DFT results

According to r²SCAN+rVV10, K2PdSb2 (Cmcm) has a net moment per formula unit of 0.00 μB.
According to DFT-r2SCAN, CaMgF4 (I4_1/a) has a net moment per formula unit of 0.00 μB.
According to r²SCAN+rVV10, Nb3WSe8 (Cm) has a net moment per formula unit of 1.00 μB.
According to DFT-r2SCAN, delafossite silver indium oxide has a net moment per formula unit of 0.00 μB.
According to DFT-PBE, pyrite-type SiO2 (Pa-3) has a net moment per formula unit of 0.00 μB.
According to DFT-PBE, caustic soda (I4/m) has a net moment per formula unit of 0.00 μB.
According to r²SCAN+rVV10, iron dichloride (R-3m) (remark: other calculations of this phase find no net moment) has a net moment per formula unit of 4.00 μB.
According to r²SCAN0, Sr7MnSn8F48 (Fm-3m) (remark: the magnetic order is undecided) has a net moment per formula unit of 5.00 μB.